Calculated properties

cristobalite-type boron arsenate, under 3 GPa pressure by DFT (PBE) → calculated band gap E_g 4.4 eV
Ca3Ga2O5Cl2 (I4/mmm) by SevenNet-0+D3(BJ) (machine-learned potential) → bulk modulus B 83 GPa